r2SCAN on a learned potential's paths run on Mg₂Si (space group Pnma), interstitial Mg (Mgᵢ) diffusion, path: the easiest that leads in all three directions finished: migration barrier in all three directions = 0.78 eV
r2SCAN+rVV10 on a learned potential's paths run on MgCdTe2 (space group Pmc21), Te migration by the interstitial mechanism, path: the easiest that leads in all three directions finished: migration barrier in all three directions = 0.52 eV
r2SCAN on a learned potential's paths run on B4 ZnO, V_O migration, ion charge: -2, path: the easiest that leads in all three directions finished: migration barrier in all three directions = 1.47 eV